Computed values

crystal & space group & theory & remark & result \\
\hline
Mn$_2$SbCl & P-6m2, No. 187 & HSE06 hybrid DFT & - & total spin moment per formula unit 0.00 μB \\
Hg$_7$Te & P-4m2, No. 115 & r2SCAN+rVV10 & - & net moment 0.00 μB per formula unit \\
Fe$_4$Ga$_5$Si$_3$ & C2, No. 5 & GGA-PBEsol & another spin order may be lower & net moment 1.03 μB per formula unit \\
Na$_2$MnVSe$_4$ & P2/m, No. 10 & r2SCAN meta-GGA & - & magnetic moment 6.0 μB per formula unit \\
WC & P6$_3$/mmc, No. 194 & r2SCAN meta-GGA & - & net magnetic moment per formula unit 0.00 μB \\
KNbI$_6$ & R-3, No. 148 & r2SCAN+rVV10 & - & magnetic moment 0.00 μB/formula unit \\
anti-Ruddlesden–Popper Ca$_4$As$_2$O & I4/mmm, No. 139 & r2SCAN+rVV10 & - & net magnetic moment 0.00 μB per formula unit \\
Cu$_4$Zn$_3$Ga$_2$ & P4/mmm, No. 123 & r2SCAN meta-GGA & - & magnetic moment 0.00 μB/formula unit \\
CrRh6Ru & P4/mmm & WC & other calculations of this phase find no net moment & net moment 1.70 μB per formula unit \\
AmP$_2$O$_7$ & Pca2$_1$, No. 29 & r2SCAN meta-GGA & - & net magnetic moment 5.0 μB/formula unit \\
Ba$_2$BiInS$_5$ & Cmc2$_1$, No. 36 & r2SCAN meta-GGA & - & magnetic moment 0.00 μB per formula unit \\
Cs4AgCu4ZnHf2F24 & C2/m & r2SCAN+U & - & magnetic moment 0.00 μB/formula unit \\
garnet-type Ca$_3$Zn$_3$Te$_2$O$_{12}$ & - & r2SCAN meta-GGA & - & total magnetic moment 0.00 μB/formula unit \\
Lu2PdSi3 & Pmma & r2SCAN meta-GGA & - & magnetic moment 0.00 μB/formula unit \\
Cs2MnF4 & I4/mmm & OFR2 & - & magnetic moment per formula unit 0.00 μB \\
HfGeTe$_4$ & Cmc2$_1$, No. 36 & rev-vdW-DF2 & - & total magnetic moment 0.00 μB/formula unit \\